[r2SCAN+rVV10] Sr5SnBr6 in C2/m, no. 12 (remark: the crystal is unstable): energy required to release solid Br = 3.53 eV per Br atom